{"compound": "monoclinic Ni₃ZrP₂", "space_group": "C2/m", "method": "r2SCAN meta-GGA", "rigidity modulus [GPa]": 86, "Young modulus [GPa]": 225}